{"formula": "Ca2Mn2P2N", "sg": "C2/m, No. 12", "xc": "r2SCAN", "volume of the unit cell [Å³]": 238.6, "number of formula units Z": 2, "volume per atom [Å³]": 17.04}
{"formula": "Hf3ZrO8", "sg": "P-42m", "xc": "r2SCAN", "cell volume V (12 atoms) [Å³]": 132.3}
{"formula": "HfZrNi2Cu2In2", "sg": "P-4m2", "xc": "r2SCAN", "unit cell volume [Å³]": 125.2, "number of formula units Z": 1}
{"formula": "Bi2OSe2", "sg": "C2/m, No. 12", "xc": "rVV10", "volume of the unit cell [Å³]": 525.2, "number of atoms in the cell": 20, "volume per atom [Å³]": 26.26}
{"formula": "Ta4NbRh5", "sg": "P4/mmm", "xc": "r2SCAN", "volume of the unit cell (10 atoms) [Å³]": 156.2}
{"formula": "Pt10TlInAsP", "sg": "Pmm2, No. 25", "xc": "PET-OMat-S (machine-learned potential)", "cell volume V (14 atoms) [Å³]": 233.2}
{"formula": "CaAgGaF6", "sg": "P-31c, No. 163", "xc": "r2SCAN", "conventional cell volume [Å³]": 260.1, "number of formula units Z": 2}
{"formula": "Ru2FeAl", "sg": "Fm-3m", "xc": "r2SCAN", "volume of the conventional unit cell [Å³]": 209.4, "number of atoms in the cell": 16, "volume per atom [Å³]": 13.09}
{"formula": "SnSb2O6", "sg": "C2/c, No. 15", "xc": "r2SCAN", "unit cell volume (Z = 4) [Å³]": 460.1}
{"formula": "RbInS2", "sg": "R-3m, No. 166", "xc": "r2SCAN", "unit cell volume (hexagonal axes) [Å³]": 305.0, "number of atoms in the cell": 12}
{"formula": "Ba2SrCaTe4", "sg": "P2/m, No. 10", "xc": "N12", "cell volume V [Å³]": 305.1, "number of formula units Z": 1, "volume per atom [Å³]": 38.14}
{"formula": "Ta2Se8ICl", "sg": "P1, No. 1", "xc": "rev-vdW-DF2", "unit-cell volume [Å³]": 306.8, "number of formula units Z": 1}
{"formula": "cubic antimony trioxide", "xc": "LDA", "unit cell volume (Z = 16) [Å³]": 1274}
{"formula": "cadmium polonide (CdPo)", "sg": "F-43m, No. 216", "xc": "r2SCAN", "unit cell volume (8 atoms) [Å³]": 307.8}
{"formula": "Mn3Pd4In", "sg": "I4/mmm, No. 139", "xc": "PBEsol", "remark": "not the ground state", "unit cell volume [Å³]": 239.9, "number of atoms in the cell": 16, "volume per atom [Å³]": 14.99}
{"formula": "ZrV2SnSe8", "sg": "C2", "xc": "rVV10", "volume of the conventional unit cell [Å³]": 576.0, "number of formula units Z": 2, "volume per atom [Å³]": 24.00}
{"formula": "AgZnGa", "sg": "F-43m, No. 216", "xc": "r2SCAN", "cell volume [Å³]": 222.4, "number of formula units Z": 4, "volume per atom [Å³]": 18.53}
{"formula": "Cs2SeF2BrCl3", "sg": "Fmm2", "xc": "r²SCAN+D3(BJ)-ATM", "unit cell volume (Z = 4) [Å³]": 1051}
{"formula": "alpha′-gallium(III) sulfide", "sg": "Cc, No. 9", "xc": "r²SCAN0", "cell volume V (Z = 4) [Å³]": 435.8}
{"formula": "indium arsenate (InAsO4)", "sg": "Pbcn, No. 60", "xc": "r2SCAN", "volume of the conventional unit cell (24 atoms) [Å³]": 264.5}
{"formula": "Rh8Au", "sg": "I4/mmm", "xc": "SevenNet-l3i5 (machine-learned potential)", "volume of the unit cell (Z = 2) [Å³]": 263.2}
{"formula": "PbAs2O6", "sg": "P-31m", "xc": "PBE", "volume of the unit cell [Å³]": 119.5, "number of atoms in the cell": 9}
{"formula": "Al2PN", "sg": "P-4m2", "xc": "LDA", "unit-cell volume [Å³]": 57.60, "number of atoms in the cell": 4}
{"formula": "Mg3ZnAl3Ge2", "sg": "P-62m, No. 189", "xc": "r2SCAN", "unit cell volume (Z = 1) [Å³]": 160.7, "volume per atom [Å³]": 17.85}